First-principles data

When CaCdSn2As4 (I-4) is calculated with r2SCAN+rVV10, the net magnetic moment per formula unit is 0.00 μB.
When MgSc2TaS6 (P-1) is calculated with r2SCAN+rVV10, the net magnetic moment per formula unit is 0.00 μB.
When SnS (Pmn2_1) is calculated with r2SCAN+rVV10, the net magnetic moment per formula unit is 0.00 μB.
We ran r2SCAN meta-GGA on KF (P6_3/mmc) and found that its net magnetic moment per formula unit is 0.00 μB.
We ran r2SCAN meta-GGA on EuSn (Cmcm) and found that its net magnetic moment per formula unit is 7.2 μB.
We ran r2SCAN+U on CsCoO2 (Fdd2) and found that its net magnetic moment per formula unit is 0.00 μB.
When RhNiCu (P4mm) is calculated with BEEF-vdW (remark: another spin order may be lower), the net magnetic moment per formula unit is 1.28 μB.
We ran r2SCAN meta-GGA on Fe2ZnGa (P4/mmm) and found that its net magnetic moment per formula unit is 0.00 μB.
We ran GGA-PBEsol on FePd4Ni4 (I4/mmm) (remark: another spin order may be lower) and found that its net magnetic moment per formula unit is 6.96 μB.
When Zr6Fe7Zn16 (Fm-3m) is calculated with GGA-PBE (remark: another spin order may be lower), the net magnetic moment per formula unit is 12.99 μB.
We ran r2SCAN+rVV10 on Dy2InTe (R-3m) (remark: 4f moments left out) and found that its net magnetic moment per formula unit is 0.00 μB.
We ran rev-vdW-DF2 on URu2Si2 (I4/mmm) (remark: in its own antiferromagnetic order) and found that its net magnetic moment per formula unit is 0.00 μB.
We ran r2SCAN meta-GGA on La12Co6Al (Im-3) and found that its net magnetic moment per formula unit is 0.71 μB.
When HfMn2 (R-3m) is calculated with r2SCAN meta-GGA, the net magnetic moment per formula unit is 2.15 μB.
When Li2BaSnTe4 (I-42m) is calculated with r2SCAN+rVV10, the net magnetic moment per formula unit is 0.00 μB.
When CaSiF6 (R-3) is calculated with r2SCAN meta-GGA, the net magnetic moment per formula unit is 0.00 μB.
We ran r2SCAN+rVV10 on Ba4Ge3Bi (Amm2) (remark: the magnetic order is undecided) and found that its net magnetic moment per formula unit is 0.59 μB.
When Rb6Ba3P4S16 (P-42m) is calculated with r2SCAN+rVV10, the net magnetic moment per formula unit is 0.00 μB.
We ran r2SCAN meta-GGA on FeRuZn6 (Cmcm) (remark: not the ground state) and found that its net magnetic moment per formula unit is 2.07 μB.
When TaTiFe4 (F-43m) is calculated with GGA-PBEsol, the net magnetic moment per formula unit is 4.3 μB.
We ran r2SCAN+rVV10 on CaY3Se4 (I4/mmm) and found that its net magnetic moment per formula unit is 0.00 μB.
When InSb-I is calculated with r2SCAN+rVV10, the net magnetic moment per formula unit is 0.00 μB.
We ran PBEsol+SOC on NiWO4 (P2/c) (remark: not the ground state) and found that its net magnetic moment per formula unit is 2.00 μB.
When CoAl (R-3m) is calculated with revPBE (remark: another spin order may be lower), the net magnetic moment per formula unit is 0.73 μB.
When BaHo2NiO5 (P4/mbm) is calculated with r2SCAN meta-GGA (remark: 4f moments left out), the net magnetic moment per formula unit is 0.00 μB.
When CsVF3 (Pm-3m) is calculated with HSE06 hybrid DFT, the net magnetic moment per formula unit is 0.00 μB.
When V4MnIr5 (P4/mmm) is calculated with optB88-vdW (remark: doubtful: the result may owe much to the strain of another method's geometry; another spin order may be lower), the net magnetic moment per formula unit is 3.75 μB.
We ran r2SCAN+rVV10 on Ti3Cu2ZnGa6 (Cmmm) and found that its net magnetic moment per formula unit is 0.00 μB.
When TlAu3Se2 (C2/m) is calculated with GGA-PBEsol, the net magnetic moment per formula unit is 0.00 μB.
We ran r2SCAN meta-GGA on MgNi3Si2 (P6/mmm) (remark: the magnetic order is undecided) and found that its net magnetic moment per formula unit is 0.23 μB.
We ran r2SCAN meta-GGA on Tm3SiN (Cmcm) (remark: 4f moments left out) and found that its net magnetic moment per formula unit is 0.19 μB.
When YCuS2 (Pnma) is calculated with r2SCAN meta-GGA, the net magnetic moment per formula unit is 0.00 μB.